Computed values

Ba14Rh3Au6 [Cm] by r2SCAN meta-GGA => average Bader charge of Ba 1.03 e, average Bader charge of Rh -1.76 e, average Bader charge of Au -1.53 e